Simulation summary

When orthorhombic ordered Cs0.5Rb0.5SnBr3 (Amm2) is calculated with r2SCAN+rVV10, the cell volume V is 748.0 Å³, the number of atoms in the cell is 20 and the volume per atom is 37.40 Å³.
We ran DFT-r2SCAN on Cs2Mg4SiF14 (C2/m) and found that its cell volume V (84 atoms) is 1130 Å³ and its volume per atom is 13.45 Å³.